DFT results

Q: What does SevenNet-l3i5+D3(BJ) (machine-learned potential) give for MgAg2SnSe4 [I-42m] (-0.5% biaxial strain in the (100) plane)?
A: The softest optical mode frequency at q = 0 (negative if unstable) is 25.75 cm-1.

Q: What does r²SCAN+rVV10 give for C7H5BrCl2O2 [P-1]?
A: The formation enthalpy is -0.25 eV/atom.

Task: estimate the r²SCAN result for CaY4S7 [Cm].
Answer: average Bader volume of Ca 13.0 Å³, average Bader volume of Y 14.6 Å³ and average Bader volume of S 29.5 Å³

Task: estimate the HSE06 + spin-orbit coupling result for the InAs0.75Sb0.25/Al0.5625Ga0.4375Sb heterojunction on GaSb(001).
Answer: E_c(Al0.5625Ga0.4375Sb) - E_c(InAs0.75Sb0.25) 1.265 eV, E_v(InAs0.75Sb0.25) - E_v(Al0.5625Ga0.4375Sb) -0.091 eV, theoretical band gap E_g of InAs0.75Sb0.25 0.059 eV and theoretical band gap E_g of Al0.5625Ga0.4375Sb 1.232 eV

Q: What does r²SCAN give for Y2Ni3AuGe4 [P-4m2]?
A: The plasma energy ħω_p is 4.93 eV, the r.m.s. Fermi speed is 6.19 ×10⁵ m/s, the resistivity–mean free path product (ρλ) is 12.9 ×10⁻¹⁶ Ω m², the min. plasma freq. is 4.23 eV, the max. plasma freq. is 5.25 eV and the ρ_0λ along the best axis is 11.1 ×10⁻¹⁶ Ω m².

Q: What does r²SCAN give for Hf2Co5AlB2 [P4/mbm]?
A: The magnetic moment per atom is 0.15 Bohr magnetons per atom.

Q: What does r²SCAN give for Sc2GaS4 [Fd-3m]?
A: The per-atom electron population of the occupied Sc(3d) states is 1.7, the per-atom electron population of the occupied Ga(4s) states is 1.1, the gallium 4s band centre (filled states only, Fermi level at zero) is -9.13 eV, the per-atom electron population of the occupied Ga(4p) states is 1.6, the per-atom electron population of the occupied S(3p) states is 4.7 and the sulfur 3p band centre (filled states only, Fermi level at zero) is -4.59 eV.

Q: What does optB88-vdW give for Ca3AuN [Pm-3m] (-2.4% uniaxial strain parallel to [001])?
A: The softest optical mode frequency at q = 0 (negative if unstable) is 74.02 cm-1.